Calculated properties

Task: estimate the r2SCAN meta-GGA result for Chevrel phase NaMo6S8.
Answer: atomic volume 18.6 Å³ per atom